DFT results

Calculations on Rh3Ni2CuAl6 [C2/m, monoclinic] with MACE-MPA-0 (machine-learned potential) yield a conventional cell volume of 312.5 Å³ and a number of atoms in the cell of 24.

Calculations on HgAt2 [P42/nmc] with LDA yield a conventional cell volume (6 atoms) of 247.8 Å³ and a volume per atom of 41.29 Å³.

With r2SCAN, we obtain for Pd4Ge3As9 [R3, rhombohedral] a conventional cell volume (hexagonal axes, Z = 3) of 963.8 Å³.

With LAK, we obtain for BaGa2 [Fd-3m, cubic] a conventional cell volume (Z = 8) of 638.5 Å³ and a volume per atom of 26.60 Å³.

With PBE, we obtain for Mn6IrGe4 [R-3m, rhombohedral] a conventional cell volume (hexagonal axes, 33 atoms) of 451.4 Å³.

Calculations on MnGe4 [Im-3m, cubic] with HSE06 (remark: doubtful) yield a conventional cell volume (10 atoms) of 192.9 Å³ and a volume per atom of 19.29 Å³.

With r2SCAN, we obtain for SrHg5P4 [P-3m1] a conventional cell volume of 236.0 Å³, a number of formula units Z of 1 and a volume per atom of 23.60 Å³.

Calculations on Y2ThIr [Pnma] with r2SCAN yield a conventional cell volume (16 atoms) of 453.8 Å³.

Calculations on Ba2GeTe2Se2 [P21/m, monoclinic] with r2SCAN+rVV10 yield a conventional cell volume of 472.6 Å³ and a number of formula units Z of 2.

With LDA, we obtain for half-Heusler HfIrSb a conventional cell volume (Z = 4) of 239.9 Å³ and a volume per atom of 19.99 Å³.

With r2SCAN, we obtain for ZrZn11 [Pm-3m, cubic] a conventional cell volume of 535.0 Å³ and a number of atoms in the cell of 36.

Calculations on Ca2NbBiO6 [R3, rhombohedral] with MACE-MPA-0 (machine-learned potential) yield a conventional cell volume (hexagonal axes, 30 atoms) of 447.3 Å³ and a volume per atom of 14.91 Å³.

Calculations on HfZr2N3 [P-3m1, trigonal] with TPSS yield a conventional cell volume (6 atoms) of 71.62 Å³.

With r2SCAN, we obtain for Cs2RbHoF6 [P21/c, monoclinic] a conventional cell volume of 442.6 Å³ and a number of atoms in the cell of 20.

With r2SCAN, we obtain for RhZnIn2 [P42/mnm, tetragonal] a conventional cell volume (16 atoms) of 330.7 Å³.

Calculations on MgLa2 [P4/mmm, tetragonal] with PET-OMat-S (machine-learned potential) yield a conventional cell volume (Z = 2) of 201.0 Å³.